Computed values

At the r2SCAN level, NiBaGe3 in I4mm shows a 450 nm reflectance of 50 %, a 550 nm reflectance of 54 %, a 633 nm reflectance of 53 % and a 650 nm reflectance of 53 %. At the r2SCAN level, CuSiAsS in R3m (at 600 K) shows a κ_L of 6.3 W/(m K), an isotopically pure κ_ph of 6.3 W/(m K), a lattice thermal conductivity including grain-boundary scattering (100 nm grains) of 3.6 W/(m K), a lattice thermal diffusivity of 3.0 mm²/s, an isochoric heat capacity per unit volume of 2.10 MJ/(m³ K) and a heat-capacity-weighted anharmonic phonon linewidth as a percentage of frequency of 3.2.